Computed values

When Sr2YAlTe5 (Cmc21) is calculated with r2SCAN+rVV10 and r2SCAN, the frequency of the most intense IR-active phonon is 137 cm^-1, the intensity of the strongest IR band is 403 km/mol, the total infrared intensity is 2062 km/mol and the maximum polar-mode LO frequency ω_LO is 363 cm^-1.
We ran r2SCAN on LaPt2SnSb (P4/nmm) and found that its lightness (L*) is 74, its a* value is -5, its b* is 6 and its chroma C* is 8.
We ran PBEsol on CoPt2Al2 (Imm2) and found that its volume per atom is 14 Å^3/atom.
We ran r2SCAN on Ca3InSn2 (P4/mmm) and found that its real part ε_1 of the complex permittivity for 633 nm light is -11 and its ε_2 at 633 nm is 8.8.
We ran r2SCAN on bismuth tantalate (I41/a) and found that its electronic dielectric constant is 5.46, its lattice contribution to the static dielectric constant is 32.5, its index of refraction (n) is 2.34, its Δn is 0.095, its sub-bandgap reflectance is 0.160 and its electronic polarizability is 11.4 Å³ per formula unit.
When WPtCd (P4/nmm) is calculated with PBEsol, the density of electronic states g(E) within roughly 0.2 eV on either side of the Fermi level is 0.437 states/eV per atom, the G_H is 49.08 GPa, the Hill Young's modulus E_H is 134.2 GPa, the elastic stiffness coefficient c11 is 392.3 GPa, the elastic stiffness coefficient c12 is 85.45 GPa and the elastic stiffness coefficient c13 is 97.06 GPa.
When Rb2La2PuO6 (C2/m) is calculated with HSE06, the theoretical band-gap energy is 3.2 eV.
We ran HSE06 on Li2LuYFe2H12 (I-42d) and found that its theoretical band-gap energy is 4.0 eV.
When 2H-silver cobalt oxide is calculated with r2SCAN+U, the largest phonon frequency in the Brillouin zone is 711 cm^-1, the frequency of the uppermost LO branch as q → 0 is 711 cm^-1, the phonon band center is 390 cm^-1, the Debye characteristic temperature from the first moment of the phonon spectrum is 747 K, the maximum phonon gap width Δω_max is 34 cm^-1 and the vibrational energy at 0 K is 72.4 meV/atom.
When electrons as charge carriers in BiCuZrS4 (Imma) is calculated with r2SCAN+SOC (remark: The undoped crystal's own electrons and holes change the coefficient by 10 μV/K or more up to 10¹⁸ per cm³ at 600 K and up to 10¹⁹ at 900 K, and the second set's often at heavier doping and lower temperature too. Those values hang on the gap, and on giving electrons and holes the same relaxation time. r2SCAN usually makes a gap too narrow. HSE06 gives these bands a gap of 0.87 eV), the largest ratio of power factor to scattering time at 300 K with a thermopower of at least 100 μV/K in magnitude is 2.8 ×10¹⁰ W/(m K² s).
We ran HSE06 on CoPdCu (P4/nmm) and found that its theoretical band-gap energy is 0.0 eV.
We ran r2SCAN+rVV10 on Ba6RhSe2Br3 (C2/m) and found that its formation energy per atom is -1.8 eV/atom.
We ran PET-OMAD-S (machine-learned potential) on a neutral Y vacancy in YAuSi (P63/mmc) (24-atom cell, from the pure elements) and found that its ΔE_f is 4.1 eV.
When Cu2MnSiSe4 (Pmn21) (at 300 K) is calculated with r2SCAN, the median phonon mean free path for heat conduction is 110 nm, the median speed of heat-carrying phonons is 2.0 km s⁻¹ and the median heat-carrier lifetime is 41 ps.
When BaCa2Si3O9 (P-1) (temperature: 300 K) is calculated with r2SCAN, the lattice thermal conductivity is 2.4 W/m·K, the k_L (no isotope scattering) is 2.4 W/m·K, the lattice contribution to the thermal conductivity with 100 nm grains is 1.8 W/m·K, the thermal diffusivity α (lattice only) is 1.1 mm²/s, the C_V is 2.15 MJ/(m³ K) and the heat-capacity-weighted mean anharmonic linewidth relative to frequency (%) is 2.1.
We ran PBEsol on In6NbSbTe4 (C2/m) and found that its softest optical mode frequency at q = 0 (negative if unstable) is -118.9 cm^-1.
We ran r2SCAN on HfFe2SiC (Cmcm) and found that its maximum sphere-projected spin moment is 1.73 Bohr magnetons and its stabilization energy of the best altermagnetic state over the best competing magnetic state is -46 meV per magnetic atom.
When Pb4SSe2Te (P4/mmm) is calculated with r2SCAN (remark: without LO-TO splitting), the highest optical phonon frequency at Γ is 179 cm^-1.
We ran r2SCAN on Ni4PdN (C2/c) and found that its real part ε_1 of the complex permittivity for 633 nm light is -5.7 and its ε_2 at 633 nm is 20.
We ran r2SCAN on Sr2HfZn (I4/mmm) and found that its formation energy per atom is 0.6 eV/atom.
When Cs7Au5O2 (Immm) is calculated with r2SCAN, the static relative permittivity is 10.
When BaCuCr2O8 (P-1) is calculated with r2SCAN, the NN Cr–O separation is 1.62 Å, the NN Cu–O separation is 1.94 Å and the NN Ba–O separation is 2.87 Å.
We ran HSE06+D3 on an isolated sheet of titanium disulfide (P63mc) (2 layers thick) and found that its energy of cleavage is 0.3 J m-2.
When a (1 0 1)-oriented Mg3Ge2 surface (P43212) (slab thickness = 9.9 Å) is calculated with PBEsol, the theoretical band-gap energy is 0.0 eV.